First-principles data

[r²SCAN+rVV10] RbCuO (space group Cmcm): volume of the conventional unit cell (12 atoms) = 274.6 Å³
[DFT-LDA] Sc2N (space group R-3m): cell volume (hexagonal axes, 18 atoms) = 274.8 Å³
[PET-OMAD-S (machine-learned potential)] CsLiS (space group P4/nmm): unit-cell volume (6 atoms) = 149.8 Å³
[DFT (PBE)] Ni4Ta4Ge7 (space group I4/mmm): cell volume V = 872.4 Å³, number of atoms in the cell = 60
[DFT-LDA] Ge5C3 (space group P-43m): unit cell volume (8 atoms) = 114.1 Å³
[SevenNet-0 (machine-learned potential)] U2O2Te (space group I4/mmm): volume of the unit cell (10 atoms) = 188.8 Å³
[PET-OMat-S (machine-learned potential)] MnPdCo2Ni4 (space group Pmm2): cell volume (Z = 1) = 92.93 Å³, volume per atom = 11.62 Å³
[PET-OMAD-S (machine-learned potential)] YRh4Ge2 (space group P42/mnm): conventional cell volume (Z = 2) = 221.1 Å³
[DFT (PBEsol)] Sr2Sb2O2S3 (space group C2/m): unit cell volume = 383.1 Å³, number of atoms in the cell = 18, volume per atom = 21.28 Å³
[revPBE+D3] strontium thiogallate (SrGa2S4) (space group Fddd): conventional cell volume = 5103 Å³, number of atoms in the cell = 224
[DFT (PBE)] calcite-type zinc carbonate: unit cell volume (hexagonal axes, Z = 6) = 294.1 Å³
[DFT (PBEsol)] gold (Au): volume of the conventional unit cell (4 atoms) = 67.94 Å³
[r2SCAN meta-GGA] MgZnSi (space group F-43m): unit cell volume (Z = 4) = 222.7 Å³
[r2SCAN meta-GGA] La2Tc3Ni (space group R-3m): unit cell volume (hexagonal axes) = 339.7 Å³, number of atoms in the cell = 18
[r2SCAN meta-GGA] Ba2RhIn (space group Amm2): volume of the conventional unit cell = 290.2 Å³, number of atoms in the cell = 8
[DFT-LDA] Ge3Sn5 (space group P-43m): volume of the conventional unit cell = 233.2 Å³, number of formula units Z = 1